1. Hf₂MoPt (P4/mmm): rev-vdW-DF2 mean atomic volume 18.0 Å³ per atom
2. CaIr₂P₂ (P3₂21), germanium replacing phosphorus (GeP), at the allowed chemical potentials that minimize its formation energy: r2SCAN with HSE06 band edges defect formation energy at mid-gap 0.22 eV
3. CsMg3ZnPAs2 (Pmm2): DFT-PBEsol (remark: doubtful: two programs disagree under PBEsol) minimum optical phonon frequency ω_min at the Γ point (imaginary modes negative) 16.25 cm^-1
4. SbO2F (Cc): DFT (r2SCAN) position of the strongest infrared absorption band 825 cm^-1, IIR of the strongest band 546 km/mol, sum of IR intensities 2433 km/mol, maximum polar LO phonon wavenumber 919 cm^-1
5. molybdenum pentachloride (MoCl₅) (P1̄): r2SCAN+U+rVV10 effective mass of electrons 3.10 m_e
6. ZrPtGe(001)/YPO₄(100) interface: r2SCAN+rVV10 minimum interfacial distance 2.20 Å, interface dipole (ID) -0.0968 eV
7. Rn (P6₃/mmc), at 3 gigapascals: rVV10 mean atomic volume 47.2 Å³ per atom
8. P63/mmc PtSn(10-10) on P31c Si3N4(10-10): r2SCAN+rVV10 minimum interfacial distance 2.06 Å, interface dipole (ID) -0.08 eV
9. Hf₃RhPd₂Al₃ (P6̄2m): DFT (r2SCAN) calculated electronic band gap Eg with SOC included 0.00 eV
10. Y₂Zn₆In (P3̄m1): hybrid DFT (HSE06) (remark: doubtful: it includes the strain energy of another functional's geometry) formation energy from the elements -0.32 eV atom⁻¹
11. HoNiP (P6₃/mmc): DFT (r2SCAN) intraband plasma frequency 3.64 eV, Fermi-surface rms average of vF 4.30 ×10⁵ m/s, ρλ 17.0 ×10⁻¹⁶ Ω m², smallest intraband plasma frequency 3.20 eV, maximum plasma energy ħω_p 3.84 eV, ρ × λ (best axis) 16.3 ×10⁻¹⁶ Ω m²
12. CrGaB₂O₆ (R3̄), uniaxial [0001] strain of +0.75%: DFT-PBEsol maximum local spin moment 2.806 Bohr magnetons, magnetocrystalline anisotropy per atom (positive favours an easy axis over an easy plane) -0.008 meV atom⁻¹, magneto-crystalline anisotropy energy (MAE) per volume (positive values favour an easy axis) -0.148 MJ/m³, mL (most magnetic element) -0.031 Bohr magnetons, strain-induced change in total energy 0.261 meV atom⁻¹, stress along the uniaxial loading direction (positive for tension) 1.587 GPa